r2SCAN predicts that the Mn-Fe-Co compound MnFe4Co (P3m1, no. 156) has a volume of the unit cell of 59.74 Å³ and a number of atoms in the cell of 6.

PBEsol gives Ti3Ru2Ir (P4/mmm) a volume of the conventional unit cell (6 atoms) of 85.55 Å³.

PET-OMAD-S+D3(BJ) (machine-learned potential) predicts that ordered GaSe0.5S0.5 (R3m, no. 160) has a unit cell volume (hexagonal axes, 12 atoms) of 257.4 Å³.

r2SCAN+SOC predicts that yttrium nitride (Y2N) (R-3m, no. 166) has a volume of the conventional unit cell (hexagonal axes, 9 atoms) of 188.8 Å³ and a volume per atom of 20.97 Å³.

BEEF-vdW gives BaBi4O6Br2 (I4/mmm) a volume of the conventional unit cell (Z = 2) of 574.7 Å³.

PBE predicts that PbCu2O2 (C2/c) has a cell volume (20 atoms) of 315.4 Å³ and a volume per atom of 15.77 Å³.

r2SCAN gives ordered Mg0.25Zn0.25Cd0.5O (Cmc21, no. 36) a unit cell volume of 447.0 Å³, a number of atoms in the cell of 32 and a volume per atom of 13.97 Å³.

r2SCAN+U+rVV10 predicts that CsAgCuCl4 (P21/m) has a cell volume V (Z = 2) of 369.3 Å³.

r2SCAN gives Au2In (I4/mmm) a cell volume V of 116.5 Å³ and a number of atoms in the cell of 6.

r2SCAN predicts that the Ti-Ga compound Ti3Ga (I4/mmm, no. 139) has a unit cell volume (16 atoms) of 260.5 Å³ and a volume per atom of 16.28 Å³.

MACE-MPA-0 (machine-learned potential) gives La2YScO6 (Pm) a unit cell volume (10 atoms) of 169.3 Å³ and a volume per atom of 16.93 Å³.

PBEsol gives yttrium orthoniobate (P-4m2, no. 115) a cell volume V of 67.61 Å³ and a number of atoms in the cell of 6.